When CoSbTe (Pmn21) is calculated with PBEsol + SOC, the electron-phonon coupling strength is 0.10, the proportion of the total e-ph coupling strength λ carried by the three lowest-lying branches is 21 %, the T_c is 0.00 K, the T_c^aniso is 0.00 K, the renormalized Sommerfeld coefficient γ_0(1 + λ_ep) is 2.6 mJ/(K² mol of formula units) and the D(E_F) including both spins is 0.33 per eV per atom.
When cubic Pd13Te3(100) on a cubic SrSe(100) substrate is calculated with r2SCAN+rVV10 with HSE06 band edges (remark: this method failed a lab check: a barrier's change between two metals on one substrate), the n-type SBH is 1.23 eV and the p-type SBH is 1.71 eV.
When InAlCrF6 (C2) (absolute temperature 300 K) is calculated with r2SCAN+U, the phonon thermal conductivity in the a direction inside one 100 nm grain is 0.95 W m⁻¹ K⁻¹, the lattice thermal conductivity κ_L of an individual 100 nm crystallite along the b axis is 1.0 W m⁻¹ K⁻¹ and the lattice thermal conductivity along the c axis within a single 100 nm grain is 0.45 W m⁻¹ K⁻¹.
When NiPtPd8Bi2 (C2/m) (at a pressure of 3 GPa) is calculated with HSE06, the electronic DOS in a window of about ±0.4 eV centered on the Fermi energy is 0.498 states/eV per atom.
We ran r2SCAN on Sr2CaRhO6 (P21/c) (absolute temperature 300 K) and found that its frequency at 50% cumulative lattice thermal conductivity is 53 1/cm and its frequency at 90% cumulative lattice thermal conductivity is 157 1/cm.
We ran HSE06 on La3AuS6 (P-1) (-3.6% equibiaxial strain in (001), other strain components zero) (remark: without LO-TO splitting) and found that its top zone-centre optical mode is 385 1/cm.
We ran r2SCAN on Zr5NbC5(001) surface (C2/m) (top layer ZrC, then ZrC and NbC) and found that its electron work function is 3.0 eV.
When La2PtBr2 (R-3m) is calculated with r2SCAN+rVV10, the E_exf per unit area is 13.2 meV Å⁻², the exfoliation energy is 40 meV/atom, the single-layer electronic density of states at the Fermi energy is 0.21 per eV per atom, the energy overlap between the valence and conduction bands of a single layer is 0.17 eV and the Φ_monolayer is 4.67 eV.
We ran r2SCAN on Ti4Nb3Sn (P4/mmm) and found that its 11 component of the elastic stiffness tensor in Voigt notation is 178 GPa, its 12 component of the elastic stiffness tensor in Voigt notation is 89.6 GPa, its 13 component of the elastic stiffness tensor in Voigt notation is 107 GPa, its 33 component of the elastic stiffness tensor in Voigt notation is 160 GPa, its 44 component of the elastic stiffness tensor in Voigt notation is 64.9 GPa and its 66 component of the elastic stiffness tensor in Voigt notation is 33.9 GPa.
We ran r2SCAN on Er2Ru3Ge5 (Ibam) and found that its 44 component of the elastic stiffness tensor in Voigt notation is 91.1 GPa, its 55 component of the elastic stiffness tensor in Voigt notation is 59.4 GPa and its 66 component of the elastic stiffness tensor in Voigt notation is 69.7 GPa.
We ran r2SCAN+rVV10 with HSE06 band edges on a film of rock-salt MgO(100) on cuprite Cu2O(110), coincidence cell 2 and found that its valence band lineup (MgO measured from Cu2O) is -2.19 eV and its conduction band lineup (MgO measured from Cu2O) is 2.55 eV.
We ran r2SCAN+rVV10 with HSE06 band edges on Fd-3m ZnGa2O4(100) on P4mm BaTiO3(100) and found that its valence band lineup (ZnGa2O4 measured from BaTiO3) is -1.74 eV and its conduction band lineup (ZnGa2O4 measured from BaTiO3) is -0.601 eV.
When Rb2TlCu2Cl6 (P-1) is calculated with r2SCAN+U+rVV10, the Tl 6s contribution to N(E_F) in states per eV per Tl atom is 0.56, the Tl 6p contribution to N(E_F) in states per eV per Tl atom is 0.007, the Cu 3d contribution to N(E_F) in states per eV per Cu atom is 0.35 and the Cl 3p contribution to N(E_F) in states per eV per Cl atom is 0.19.
We ran r2SCAN+rVV10 on Sr2Pd2Bi3 (Cmcm) (remark: with most of the surface rearranged) and found that its Wulff shape elongation is 1.15, its Wulff shape flatness is 1.125, its mean specific surface energy of the Wulff polyhedron is 0.64 J/m^2, its energy of formation of a 5 nm nanocrystal is -0.564 eV per atom and its sphericity (Wulff construction) is 0.95.
We ran r2SCAN+rVV10 on C2/m NbAs2(001) on P-3m1 AgScSe2(10-10) (remark: this method failed a lab check: work of separation) and found that its work of separation per unit area is 1.72 J/m^2.
We ran r2SCAN + SOC on MgMnSe2 (R3m) and found that its magnetocrystalline anisotropy constant is 0.051 MJ/m³.
When C16H13IN2S (P-1) is calculated with r2SCAN+rVV10, the energy above the ground-state hull is 195 meV/atom, the cohesive energy E_c is 5.09 eV per atom, the mass density is 1.79 g/cm3 and the SOC-corrected formation energy is -0.008 eV per atom.
When BaAu3Sn (P4/nmm) is calculated with r2SCAN, the real permittivity ε′ at 633 nm is -4.8 and the imaginary part of the dielectric function at 633 nm is 13.
We ran r2SCAN on Na3LiTi2O6 (C2/m) and found that its electron eff. mass (2° off the (100) normal) is 3.0 mₑ, its electron mass parallel to the b-axis is 3.2 mₑ and its m_e* (2° from [001]) is 5.1 mₑ.
When LuLiSn2 (P4/nmm) is calculated with r2SCAN, the mean atomic volume is 23 Å^3/atom.
In the lab, LiBaF3 (Pm-3m) shows a = 3.996 Å (inverse cubic perovskite, X-ray powder diffraction). We ran B3LYP on cubic perovskite LiBaF3 and found that its length of lattice vector a is 4.033 Å.
When ScMgZn4 (F-43m) is calculated with r2SCAN, the formation enthalpy is -0.3 eV per atom.
We ran r2SCAN+rVV10 shifted to the HSE06 gap on K3TlNp2S6 (C2/m) and found that its theoretical offset of the absorption onset above the band gap is 0.22 eV, its direct absorption edge (α = 10 μm⁻¹) is 3.01 eV, its linear absorption coefficient (direct transitions, 589 nm) is 5.4 per μm and its ideal solar cell efficiency η (thickness L = 0.5 μm, direct absorption) is 25.3 %.
When Al2SnTe (I-42d) is calculated with r2SCAN, the formation enthalpy is -0.2 eV per atom.